CoCl$_2$·4H$_2$O (P2$_1$/c) was studied in r²SCAN+U+rVV10, where its Co 3d orbital occupancy per atom equals 7.2, its VBM-referenced center of mass of the occupied Co 3d partial DOS equals -2.19 eV, its O 2p orbital occupancy per atom equals 5.0, its VBM-referenced center of mass of the occupied O 2p partial DOS equals -4.75 eV, its H 1s orbital occupancy per atom equals 0.4 and its VBM-referenced center of mass of the occupied H 1s partial DOS equals -7.45 eV.
SrTiO (Ibam) was studied in r2SCAN meta-GGA, where its average volume per atom equals 17.4 A^3/atom.
Zr$_2$B (R3m) was studied in DFT (PBEsol), where its formation energy equals -0.50 eV atom⁻¹.
Within r2SCAN meta-GGA, Ta$_3$WB$_4$ (Amm2) is found to have a bare intraband plasma frequency ħω_p of 5.46 eV, a lowest of the three principal unscreened plasma energies of 4.80 eV, a plasmonic figure of merit −ε′/ε″ at 633 nm of 0.06, a solar-weighted absorptance of an optically thick sample of 41 %, a daylight transmittance of a 10 nm film of 23 % and an interband ε$_2$ averaged over 800–2500 nm of 31.
Mg$_2$Au$_4$Zn (C2/m) was studied in r2SCAN meta-GGA, where its closest Au–Zn contact distance equals 2.62 Å and its closest Mg–Au contact distance equals 2.68 Å.
Within r²SCAN with HSE06 band edges, interstitial Hg in HgBeS2 (Pna21) (in the growth that favours it most) is found to have a defect formation enthalpy with the Fermi energy at midgap of 2.17 eV.
Ruddlesden-Popper BaLa$_2$Fe$_2$O$_7$ was studied in r²SCAN+U, where its B$_0$ equals 159 GPa.
Within r2SCAN meta-GGA, SrRhF6 (R-3) is found to have a Bader volume averaged over Sr sites of 17.8 Å³ and a Bader volume averaged over F sites of 15.8 Å³.
Within r²SCAN+rVV10, Y$_6$AlTe$_3$Se$_2$ (C2/m) is found to have a Bader volume averaged over Y sites of 17.1 Å³, a Bader volume averaged over Al sites of 35.9 Å³, a Bader volume averaged over Te sites of 39.9 Å³ and a Bader volume averaged over Se sites of 32.5 Å³.
Within PET-OMat-S (machine-learned potential), ScRuCo$_2$C (P4/mmm) (biaxially strained by +2% in the (001) plane) is found to have a frequency of the lowest Γ-point optical mode (negative values denote imaginary frequencies) of 138.1 1/cm.
MnSnNi$_6$ (P4/mmm) ((1+1) SL) was studied in PBEsol+SOC, where its magnetic moment equals 0.57 Bohr magnetons per atom.
LaMn$_5$Ge$_3$ (Cmcm) was studied in r2SCAN meta-GGA, where its DOS at the Fermi level equals 0.56 per eV per atom.